Calculations on Bi1 Ir1 Zr1 [F$\bar{4}$3m] with r²SCAN yield an electron–LO-phonon coupling constant α$_e$ of 0.097, an electron polaron binding energy E$_p$ of 2.3 meV, a polaron effective mass m*$_p$ (electron) of 0.086 m0, a Fröhlich electron-phonon coupling parameter for holes of 0.242, a binding energy of the hole polaron of 5.8 meV and a polaron-renormalized hole effective mass of 0.60 m0.

With r2SCAN+rVV10, we obtain for C1 Sc1 Y1 [C2/m] a net spin moment of 0.10 μB per atom.